DFT results

Ba₅Tl₂In₃Sn (space group P6̄m2, No. 187)
functional: r2SCAN meta-GGA
conventional cell volume: 400.7 Å³
number of atoms in the cell: 11
volume per atom: 36.43 Å³

TaW (space group Imma)
functional: r2SCAN meta-GGA
unit cell volume: 135.4 Å³
number of atoms in the cell: 8

BaBiVO5 (space group Cm)
functional: r2SCAN+rVV10
unit cell volume: 504.3 Å³
number of atoms in the cell: 32

β-Sn₂P₂O₇
functional: r2SCAN meta-GGA
conventional cell volume (Z = 4): 691.2 Å³

CsTaTe3 (space group P63/mmc)
functional: r2SCAN meta-GGA
unit cell volume: 373.3 Å³
number of atoms in the cell: 10

delafossite AgRhO2 (space group R-3m)
functional: MACE-MPA-0 (machine-learned potential)
unit cell volume (hexagonal axes): 158.6 Å³
number of atoms in the cell: 12

FeB-type HfB (space group Pnma)
functional: optB88-vdW
unit cell volume (8 atoms): 104.0 Å³
volume per atom: 12.99 Å³

VMo (space group Pm3̄m, No. 221)
functional: DFT (PBEsol)
volume of the conventional unit cell (Z = 1): 28.03 Å³

Mg2V2O7 (space group P-1)
functional: r2SCAN meta-GGA
volume of the conventional unit cell: 265.3 Å³
number of formula units Z: 2

Al₃GaSnAs₂Se (space group Cm, No. 8)
functional: PET-MAD-S 1.6 (machine-learned potential)
cell volume V: 396.3 Å³
number of atoms in the cell: 16
volume per atom: 24.77 Å³

Ca₂Mg₂AgAu₃Zn₂ (space group C2, No. 5)
functional: MACE-MPA-0 (machine-learned potential)
unit cell volume: 431.9 Å³
number of formula units Z: 2

Ca₂ZrMnO₆ (space group Fm3̄m, No. 225)
functional: PBEsol+U
remark: not the ground state
conventional cell volume (40 atoms): 475.4 Å³
volume per atom: 11.88 Å³

C₄H₁₆Cl₂CuN₄O₈ (space group P1̄, No. 2)
functional: r2SCAN+U+rVV10
conventional cell volume: 306.2 Å³
number of formula units Z: 1

CdSbI (space group P21/m)
functional: HSE06+D3(BJ)
volume of the unit cell (Z = 2): 219.3 Å³
volume per atom: 36.55 Å³

Ge9Sn2C (space group Cm)
functional: GFN1-xTB (tight binding)
cell volume: 1080 Å³
number of atoms in the cell: 48

Tl₂O (space group R3̄m, No. 166)
functional: PET-MAD-S 1.6+D3(BJ) (machine-learned potential)
cell volume V (hexagonal axes, Z = 6): 413.7 Å³
volume per atom: 22.98 Å³